According to r2SCAN, the (011̄2) surface plane of Ca₂MnIr₃ (space group R3̄m) (terminated by a half layer of MnIr, with Ca beneath) has an on-site magnetic moment μ of the outermost Mn atoms of 3.94 Bohr magnetons.
According to r2SCAN+U, the (010) surface plane of Fe₂(SeO₄)₃ (iron(III) selenate) (space group P2₁/c) (terminated by O (out of Se₂O₃), with 2 O, O, a half layer of Se, O, Se₂O₂ (out of Se₂O₃), O, 2 O, 2 Fe, O, 2 O, O, 2 Fe, 2 O, O, Se₂O₃, O, 2 O, O and 2 Se beneath) has an on-site magnetic moment μ of the outermost Fe atoms of 3.80 Bohr magnetons.
At the r2SCAN level, the (101) surface plane of Ca₂CuO₃ (dicalcium cuprate) (space group Immm) (Ca-terminated, with O beneath) shows an on-site magnetic moment μ of the outermost Cu atoms of 0.51 Bohr magnetons.
According to r2SCAN, the (001) surface plane of UTcC₂ (space group Pnma) (C-terminated, with U beneath) has an on-site magnetic moment μ of the outermost U atoms of 1.37 Bohr magnetons.
According to r2SCAN+U, the (001) surface plane of W₂O₂(PO₄)(P₂O₇) (space group P1̄) (O-terminated, with O and WO₂ beneath) has an on-site magnetic moment μ of the outermost W atoms of 0.32 Bohr magnetons.
At the r2SCAN+U level, the (011) surface plane of SrCrP₂O₇ (space group P2₁/c) (Sr-terminated, with a half layer of O, Cr and O beneath) shows an on-site magnetic moment μ of the outermost Cr atoms of 2.99 Bohr magnetons.
According to r2SCAN, the (110) surface of Ba2ErCu4O8 (space group Cmmm) (ending in CuO over O) (remark: 4f moments left out) has an on-site magnetic moment μ of the outermost Cu atoms of 0.49 Bohr magnetons.